Simulation summary

According to r2SCAN+U+rVV10, orthorhombic CuTlCs2Br5 (Cmc2_1, orthorhombic) has a cell volume of 1294 Å³, a number of atoms in the cell of 36 and a volume per atom of 35.95 Å³.
At the DFT (r2SCAN) level, orthorhombic ZrCu3NaTe2S2 (Cmm2, orthorhombic) shows a cell volume (Z = 2) of 423.5 Å³.